Crystal, Space group, Method, μe from full e–ph matrix elements [cm²/(V s)], Full-matrix-element hole mobility [cm²/(V s)]
Cd2SeS, "P3m1, No. 156", "full matrix elements in PBEsol, on HSE06's bands", 600, 51